Crystal  Space group  Functional  Energy of formation [eV per atom]  experiment
RbKSnSe2S  P-1  r2SCAN+rVV10  -1.1  -
Pd6Al2P  P-62m, no. 189  DFT-r2SCAN  -0.7  -
NbZrW2C4  P2/m, no. 10  r2SCAN+SOC  -0.4  -
La6Sn2BiSe3  C2/m, no. 12  r2SCAN+rVV10  -1.7  -
Th2Au3Zn  Imm2  DFT-r2SCAN  -0.7  -
Ba2HgS5  Pnma, no. 62  BEEF-vdW  -1.2  -
ThNiHg  Cmcm, no. 63  DFT-r2SCAN  -0.5  -
SnPtS4  P2/m, no. 10  RPA@r2SCAN  -0.6  -
LiCl  P42/mnm  r2SCAN+D4  -2.1  LiCl (cubic, Fm-3m): formation enthalpy = -408.8 kJ/mol (298 K)
GaIn5N3Sb3  Pmm2, no. 25  DFT-PBEsol  0.1  -
NaLiH4O2BrI  Pm  r2SCAN+D3(BJ)-ATM  -1.4  -
HfZrAuAg  P4mm  r2SCAN+SOC  -0.4  -
Rb4Ac3PuO8  R-3m, no. 166  r2SCAN+U  -2.8  -
Ba6BiSb2I3  C2/m  r2SCAN+rVV10  -1.6  -
Cs2HgCl4  Pnma, no. 62  HSEsol  -1.6  -
La3GeN  Pm-3m, no. 221  r2SCAN+rVV10  -1.1  -